Calculated properties

Fe₈₂B₁₂Ga₆ metallic glass
functional: r2SCAN
remark: a learned potential made the glass
density: 7.51 g/cm³

orthorhombic HfZr₂Pt₃Ni₃Zn₃ in Imm2, no. 44
functional: r2SCAN
density: 11.97 g/cm³
mean distance to the nearest neighbour: 2.691 Å
lattice constant a: 4.411 Å
lattice constant b: 13.25 Å
lattice constant c: 6.257 Å
mean distance from Hf to its 8 nearest neighbours: 2.686 Å

orthorhombic Sc₄Si₇ in Fmm2, no. 42
functional: r2SCAN
density: 3.36 g/cm³
energy above competing phases: 63 meV/atom
cohesive energy: 5.00 eV/atom
states at Fermi level: 0.22 per eV per atom

AuVO3 in Imma
functional: r2SCAN
density: 5.15 g/cm³
energy above competing phases: 81 meV/atom
cohesive energy: 5.00 eV/atom

cubic ordered Mg₀.₇₅Cd₀.₂₅Se in P4̄3m, no. 215
functional: r2SCAN
density: 3.87 g/cm³
energy above competing phases: 5 meV/atom
cohesive energy: 3.33 eV/atom

cubic TlIn₃Bi₄ in P4̄3m, no. 215, non-spin-polarized
functional: r2SCAN+rVV10
density: 8.78 g/cm³
cohesive energy: 2.52 eV/atom
states at Fermi level: 0.544 per eV per atom

orthorhombic Mn₅CP₂ in Pbam, no. 55
functional: r2SCAN+rVV10
density: 6.47 g/cm³
energy above competing phases: 75 meV/atom
cohesive energy: 4.40 eV/atom
states at Fermi level: 0.45 per eV per atom

tetragonal Rb₂LiCu₅Se₆ in P4̄m2, no. 115
functional: r2SCAN
density: 5.06 g/cm³
energy above competing phases: 25 meV/atom
cohesive energy: 3.32 eV/atom
states at Fermi level: 0.63 per eV per atom

Mo2Mn3Ge in P63/mmc
functional: r2SCAN
density: 8.84 g/cm³
energy above competing phases: 88 meV/atom
cohesive energy: 4.16 eV/atom
states at Fermi level: 0.77 per eV per atom

hexagonal Ba₃AlN₃ in P6₃/m, no. 176
functional: r2SCAN
density: 4.92 g/cm³
energy above competing phases: 79 meV/atom
cohesive energy: 4.31 eV/atom

rhombohedral ordered CdTe₀.₂Se₀.₈ in R3m, no. 160
functional: r2SCAN+rVV10
density: 5.65 g/cm³
energy above competing phases: 12 meV/atom
cohesive energy: 2.67 eV/atom

amorphous Al50Mg40Si10 oxide
functional: r2SCAN+rVV10
remark: a learned potential made the glass
density: 2.97 g/cm³

Ta4Mo3 in I4/mmm
functional: r2SCAN
density: 14.3 g/cm³

a-SnO₂-ZnO-Al₂O₃ (31.1 mol% ZnO and 11.1 mol% Al₂O₃, balance SnO₂)
functional: r2SCAN+rVV10
remark: a learned potential made the glass
density: 5.857 g/cm³
Young's modulus: 131.283 GPa
mean coordination of the cations: 5.216
mean bond length: 2.007 Å
formation energy: -1.994 eV/atom

tetragonal NiRhAs in P4/nmm, no. 129
functional: r2SCAN
density: 10.01 g/cm³
energy above competing phases: -40 meV/atom
cohesive energy: 4.75 eV/atom
states at Fermi level: 0.14 per eV per atom
measured: density 10.19 g/cm³ (zaccariniite, Cu2Sb type, calculated from X-ray cell)

antiperovskite MgCo₃C
functional: r2SCAN
density: 6.62 g/cm³
energy above competing phases: 53 meV/atom
cohesive energy: 4.65 eV/atom
states at Fermi level: 0.38 per eV per atom

stannite Ag₂ZnSnS₄
functional: r2SCAN
density: 4.78 g/cm³
energy above competing phases: 19 meV/atom
measured: Ag2ZnSnS4 (pirquitasite, I-4): density 4.822 g/cm³ (X-ray density, natural mineral)

a-B₂O₃-SiO₂-GeO₂ (33.6 mol% SiO₂ and 13.7 mol% GeO₂, balance B₂O₃)
functional: r2SCAN+rVV10
remark: a learned potential made the glass
density: 2.115 g/cm³
Young's modulus: 27.165 GPa
mean coordination of the cations: 3.319
mean bond length: 1.477 Å
formation energy: -2.534 eV/atom

Cs20Li2Cu8GeNb8MoTe40 in C2
functional: r2SCAN
density: 4.67 g/cm³
energy above competing phases: 13 meV/atom
cohesive energy: 3.34 eV/atom

amorphous Zn51Sn49 oxide
functional: r2SCAN+rVV10
remark: a learned potential made the glass
density: 6.20 g/cm³

HfV2O6 in Pbcn
functional: r2SCAN+U
density: 6.81 g/cm³
energy above competing phases: 18 meV/atom

monoclinic RhVOF₄ in P2₁/c, no. 14
functional: r2SCAN+U
density: 4.91 g/cm³
energy above competing phases: 46 meV/atom
states at Fermi level: 0.09 per eV per atom

tetragonal KPt₂In in I4̄2d, no. 122
functional: r2SCAN+rVV10
density: 10.28 g/cm³
energy above competing phases: 543 meV/atom
cohesive energy: 3.82 eV/atom
states at Fermi level: 0.31 per eV per atom

orthorhombic ordered W₀.₇₅Mo₀.₂₅O₂ in Pmm2, no. 25
functional: r2SCAN+D3(BJ)
density: 9.421 g/cm³
mean distance to the nearest neighbour: 2.025 Å
lattice constant a: 2.810 Å
lattice constant b: 9.994 Å
lattice constant c: 4.867 Å
mean distance from O to its 3 nearest neighbours: 2.031 Å